Calculated properties

## LaAsO4 (space group I41/a), holes
HSE06+SOC results
remark: The holes are so heavy that they may hop rather than move in bands, which the calculation assumes
Seebeck coefficient S at T = 900 K and doping concentration 1e+18 cm⁻³: 909 μV K⁻¹
Seebeck coefficient S at T = 900 K and doping concentration 1e+19 cm⁻³: 710 μV K⁻¹
Seebeck coefficient S at T = 900 K and doping concentration 1e+20 cm⁻³: 512 μV K⁻¹
Seebeck coefficient S at T = 900 K and doping concentration 1e+21 cm⁻³: 314 μV K⁻¹

## hexagonal PtRhLa2P2 (space group P-6m2)
DFT (r2SCAN) results
unscreened free-carrier plasma energy ħω_p: 3.41 eV
lowest unscreened intraband plasma energy over electric-field directions: 0.79 eV
lowest volume plasmon energy E_p: 14.58 eV
solar absorptance α_s (opaque): 50 %
light transmittance τ_v of a 10 nm layer: 45 %
spectral extent of optical hyperbolicity: 0.03 eV

## CuPd(110) on Sn-ended CaSnO3(010) (orthorhombic perovskite structure)
r2SCAN+rVV10 with HSE06 band edges results
φ_Bn: 1.60 eV

## monoclinic ordered SiSe0.5S1.5 (space group Cm), conduction electrons
HSE06+SOC results
max. power factor/τ (T = 300 K): 7.2 ×10¹⁰ W/(m K² s)
max. power factor/τ (T = 600 K): 18 ×10¹⁰ W/(m K² s)
max. power factor/τ (T = 900 K): 32 ×10¹⁰ W/(m K² s)

## AlAs
DD-RSH-CAM with spin-orbit coupling results
calculated VBM–CBM gap: 2.14 eV
observed: band gap = 2.15 eV (zinc blende, 300 K, indirect)

## Mg3P2 (space group Ia-3), P vacancy, site 8a at 0 0 0
DD-RSH-CAM results
acceptor ionization energy (-/0): 2.54 eV
acceptor level (-/0) below E_c: 0.03 eV

## a-HfSiO4–Ga3Ni interface
r2SCAN with HSE06 band edges results
remark: a learned potential made the glass; doubtful
φ_Bp: 4.629 eV

## hexagonal InPdLu (space group P-62m)
DFT (r2SCAN) results
spectral extent of optical hyperbolicity: 0.00 eV
mean ε2 over 800–2500 nm (interband only, no Drude term): 28

## tetragonal RbCl2F (space group P4/mmm), (110) surface plane, 11.2 Å thin film
WC results
surface electron affinity (EA): 3.74 eV

## orthorhombic Au3Pd2 (space group Cmcm)
DFT (r2SCAN) results
mean Pd Bader volume: 15.2 Å^3
mean Au Bader volume: 17.3 Å^3

## rhombohedral UDyPb2S6 (space group R3)
r2SCAN+rVV10 results
remark: 4f levels left out
hull distance: 48 meV atom⁻¹
mass density: 6.31 g/cm³
non-4f contribution to the total magnetic moment: 0.00 μB per formula unit
formation energy with SOC: -1.330 eV atom⁻¹

## KNaCuSi4O10 (space group P-1)
DFT (r2SCAN) results
band gap pressure coefficient: 8.3 meV/GPa
calculated slope of E_g versus the natural logarithm of volume: -0.30 eV
calculated direct band gap deformation potential ∂E_g,dir/∂ln V: 4.06 eV
normalized volume derivative of the magnetic moment, (V/M)(dM/dV): 0.07
bulk modulus: 36.5 GPa

## tetragonal Ba8As5H (space group I-4)
r2SCAN+rVV10 results
formation energy per atom: -1.28 eV atom⁻¹

## hexagonal Ni12Zr2P7 (space group P-6)
DFT (r2SCAN) results
remark: metallic, and in good metals electrons carry most of the heat
bulk modulus divided by modulus of rigidity: 2.55
longitudinal sound velocity v_L: 6.52 km/s
shear sound velocity: 3.31 km/s
v_m: 3.71 km/s
Debye characteristic temperature: 486 K
amorphous limit of the lattice thermal conductivity: 1.4 W/(m K)

## orthorhombic MnYO3
r2SCAN+U results
vibrational contribution to the free energy at 50 K: 64 meV atom⁻¹
vibrational contribution to the free energy at 100 K: 62 meV atom⁻¹
vibrational contribution to the free energy at 200 K: 54 meV atom⁻¹
vibrational contribution to the free energy at 298 K: 39 meV atom⁻¹
vibrational contribution to the free energy at 600 K: -46 meV atom⁻¹
vibrational contribution to the free energy at 1000 K: -214 meV atom⁻¹

## tetragonal ordered Cd0.4Hg0.6Te (space group I-4m2)
TASK results
calculated smallest valence-to-conduction band gap at the same k-point: 0.522 eV

## orthorhombic Rh5Fe2Ge (space group Pbam)
DFT (r2SCAN) results
J_s: 1.07 T
spin polarization at E_F: 5 %

## hexagonal MoNb2Ta2P5 (space group P-6m2)
DFT (r2SCAN) results
density of electronic states g(E) within roughly 0.2 eV on either side of the Fermi level: 0.252 states/eV per atom

## triclinic RuC4O4F6 (space group P-1)
r2SCAN+rVV10 results
C45: 5.0 GPa
C46: 0.2 GPa
C56: -1.1 GPa

## MgZn3S4 (space group Cm), (010) surface, 3.8 Å film
HISS results
surface electron affinity (EA): 2.70 eV

## rhombohedral GeSb2Se4 (space group R3m)
r2SCAN+rVV10 results
G: 23 GPa
Young's modulus: 57 GPa

## tetragonal Nb4Ta3 (space group I4/mmm)
hybrid DFT (HSE06) results
B_0: 191 GPa

## orthorhombic RhCuAgO4 (space group Imma)
DFT (r2SCAN) results
molecular-field ordering temperature: 274 K
θ_CW: 203 K
bandwidth of the spin-wave dispersion: 255 meV

## tetragonal ordered CaZn2Sn0.5Ge1.5 (space group P-4m2)
DFT (r2SCAN) results
mean ε2 over 800–2500 nm (interband only, no Drude term): 18